Simulation summary

LiTl2ZnScTe4 (space group R3m, #160) / r2SCAN / E_hull (compound itself excluded from the hull): 31 meV per atom
Mg15CoO16 (space group P4/mmm, #123) / r2SCAN+U / E_hull (compound itself excluded from the hull): 1 meV per atom
Ti7Si4N13 (space group R-3m, #166) / r2SCAN / E_hull (compound itself excluded from the hull): 71 meV per atom / cohesive energy of the solid: 6.32 eV/atom / DOS at EF: 0.18 per eV per atom
Zr2FeNiSb2 (space group I-42d, #122) / r2SCAN / E_hull (compound itself excluded from the hull): -36 meV per atom
Al2IrO6 (space group Pnnm, #58) / r2SCAN (remark: with spin-orbit coupling) / E_hull (compound itself excluded from the hull): 131 meV per atom